Computed values

With OFR2, we obtain for inverse perovskite Sc$_{3}$AlN a cell volume V (Z = 1) of 84.36 Å³.

With PBEsol, we obtain for SrMg2In2 (I4/mmm) a cell volume V (10 atoms) of 274.1 Å³ and a volume per atom of 27.41 Å³.